Calculations on a (0001)-oriented Rh3Y2Ge surface (space group R-3m) (top layer Ge, then Y) with r2SCAN meta-GGA yield a work function Φ of 3.48 eV.

Calculations on LiNpCl5 (space group C2/c) with HSE06 hybrid DFT yield a calculated lowest direct bandgap of 3.20 eV.